Simulation summary

According to r²SCAN, quasi-harmonic to first order, at constant pressure, with the electrons' part, if any, BeGa2O4 in #62 has a heat capacity at constant pressure at 300 K by r2SCAN of 119.7 J/(mol K).

At the r²SCAN, quasi-harmonic to first order, at constant pressure, with the electrons' part, if any level, double perovskite calcium orthotellurate (Ca3TeO6) shows a heat capacity at constant pressure at 300 K by r2SCAN of 197 J/(mol K).

According to r²SCAN, quasi-harmonic to first order, at constant pressure, with the electrons' part, if any, La2WO6 in Pmn21 has a heat capacity at constant pressure at 300 K by r2SCAN of 179.1 J/(mol K).

According to r²SCAN+rVV10, quasi-harmonic to first order, at constant pressure, with the electrons' part, if any, Ti5Fe2Ru8Sn2Si3 in #12 has a heat capacity at constant pressure at 300 K by r2SCAN of 454 J/(mol K).

According to r²SCAN, quasi-harmonic to first order, at constant pressure, with the electrons' part, if any, body-centered tetragonal zinc oxide (ZnO) has a heat capacity at constant pressure at 300 K by r2SCAN of 40.2 J/(mol K). In the lab, ZnO (hexagonal, P63mc) shows a heat capacity of 40.2 J/(mol K) (single crystal).

At the r²SCAN+rVV10, quasi-harmonic to first order, at constant pressure, with the electrons' part, if any level, FeSeS in #31 shows a heat capacity at constant pressure at 300 K by r2SCAN of 65.4 J/(mol K).

According to r²SCAN, quasi-harmonic to first order, at constant pressure, with the electrons' part, if any, ZrSn2O6 in #136 has a heat capacity at constant pressure at 300 K by r2SCAN of 170.1 J/(mol K).

At the r²SCAN, quasi-harmonic to first order, at constant pressure, with the electrons' part, if any level, Gd2Ni7 in #166 shows a heat capacity at constant pressure at 300 K by r2SCAN of 220.5 J/(mol K).